First-principles data

[r2SCAN] Cu₃PS₄ in Pmn2₁: largest coupling of a longitudinal thickness vibration = 0.3 %, largest longitudinal piezoelectric strain coefficient = 1.9 pC/N, largest longitudinal piezoelectric stress coefficient = 0.23 C/m², largest transverse coefficient e31,f of a clamped film = 0.18 C/m², largest longitudinal piezoelectric voltage coefficient = 20.5 mV m/N, largest harvesting figure e31,f²/ε = 0.3 GPa